Simulation summary

tetragonal LiMnO2 in I41/amd by PBEsol+DMFT at 600 K → magnetic ions' share of the states at the poorer edge of the gap by DMFT, taken as 0 if there is no gap or a wide band sets it 58 %, mean lasting moment of the Mn atoms by DMFT 3.9 μB